First-principles data

According to TPSS, trigonal InGa₃Al₂Sb₆ [#156] has a cell volume V of 367.3 Å³ and a number of formula units Z of 1.
According to GGA-PBE, SnGeSiN4 [Pm] has a cell volume V of 186.3 Å³ and a number of formula units Z of 2.
At the PET-OMat-S (machine-learned potential) level, monoclinic CuSc₂CrO₆ [#12] (remark: doubtful: it relaxed to a cell whose proportions differ from the given one's by over 8%) shows a cell volume V (Z = 2) of 223.6 Å³.
At the r²SCAN level, rhombohedral Ni₄Mn₃ScTi₈O₂₄ [#146] shows a cell volume V (hexagonal axes, Z = 3) of 1250 Å³ and a volume per atom of 10.42 Å³.
According to r²SCAN, orthorhombic La₂TiTaN₅ [#36] has a cell volume V of 496.1 Å³, a number of formula units Z of 4 and a volume per atom of 13.78 Å³.
At the r²SCAN level, trigonal InAl₃SbAs₃ [#156] shows a cell volume V (8 atoms) of 206.4 Å³ and a volume per atom of 25.80 Å³.
At the GGA-PBEsol level, Al3PAs2 [P3m1] shows a cell volume V of 132.4 Å³ and a number of formula units Z of 1.
According to MACE-MPA-0 (machine-learned potential), tetragonal BaPbTi₂O₆ [#123] has a cell volume V of 128.5 Å³, a number of atoms in the cell of 10 and a volume per atom of 12.85 Å³.
According to r2SCANh, Li27Mg6Mn5N22 [P1] has a cell volume V (60 atoms) of 591.0 Å³.
According to GGA-PBEsol, orthorhombic Zr₂Zn₃In [#25] has a cell volume V (6 atoms) of 107.0 Å³.
At the WC level, wurtzite InSb [P63mc] shows a cell volume V of 140.8 Å³ and a number of atoms in the cell of 4.
According to PBE+D3(BJ), hexagonal AlB₅N₆ [#189] has a cell volume V of 114.4 Å³ and a number of formula units Z of 1.
At the MACE-MPA-0+D3(BJ) (machine-learned potential) level, tetragonal Hf₂SnGeO₈ [#119] shows a cell volume V of 300.3 Å³ and a number of atoms in the cell of 24.
According to PET-MAD-S 1.6 (machine-learned potential), rhombohedral LiLaO₂ [#166] has a cell volume V (hexagonal axes) of 212.5 Å³ and a number of atoms in the cell of 12.
At the GGA-PBE level, CsLiO [Cmcm] shows a cell volume V of 331.8 Å³ and a number of formula units Z of 4.
According to GGA-PBEsol, monoclinic Mo₃Ni₂ [#12] has a cell volume V (10 atoms) of 132.6 Å³.
According to GGA-PBEsol, triclinic Al₅Ga₃Ge₄O₂₀ [#1] has a cell volume V of 376.3 Å³, a number of formula units Z of 1 and a volume per atom of 11.76 Å³.
According to r²SCAN, orthorhombic Li₂Al [#71] has a cell volume V (Z = 2) of 99.84 Å³.
According to GGA-PBE, orthorhombic zirconium silicate [#47] has a cell volume V of 129.8 Å³ and a number of atoms in the cell of 12.
According to r2SCAN+rVV10, monoclinic indium monoselenide has a cell volume V (Z = 4) of 213.1 Å³ and a volume per atom of 26.64 Å³.
According to LDA, monoclinic Cd₄SSe₃ [#8] has a cell volume V of 418.3 Å³ and a number of atoms in the cell of 16.
According to r²SCAN, LiVFeSi [F-43m] has a cell volume V (16 atoms) of 173.9 Å³.
At the r2SCAN+SOC level, Zr2Au3In2 [R-3m] shows a cell volume V (hexagonal axes, Z = 3) of 450.9 Å³.
At the r²SCAN level, tetragonal Ru₂CoAl₂ [#139] shows a cell volume V (10 atoms) of 133.2 Å³.